{"formula": "Sc3Ni7Si4", "sg": "C2/m", "xc": "DFT-r2SCAN", "bulk resistivity times mean free path along the axis where the product is largest [×10⁻¹⁶ Ω m²]": 29.5}
{"formula": "orthorhombic digallium triselenide", "xc": "r2SCAN+rVV10", "ω_max [cm⁻¹]": 306, "highest zone-center longitudinal optical phonon frequency [cm⁻¹]": 306, "average phonon wavenumber [cm⁻¹]": 161, "equivalent Debye temperature for the first phonon frequency moment [K]": 309, "maximum phonon gap [cm⁻¹]": 16, "phonon zero-point energy EZP [meV/atom]": 30.0}
{"formula": "CsRb₄Br₅", "sg": "I4/mmm", "xc": "PET-OMat-S (machine-learned potential)", "second-order elastic constant C44 [GPa]": 3.97, "Poisson's ratio (Hill)": 0.281, "polycrystalline P-wave velocity [km/s]": 2.462, "shear sound speed (polycrystalline) [km/s]": 1.360, "Debye characteristic temperature from elastic data [K]": 126.9}
{"formula": "potassium tetrafluorocuprate(II)", "sg": "Cmce", "xc": "DFT-r2SCAN", "K-projected mean phonon frequency [cm⁻¹]": 128, "Cu-projected mean phonon frequency [cm⁻¹]": 223, "F-projected mean phonon frequency [cm⁻¹]": 242}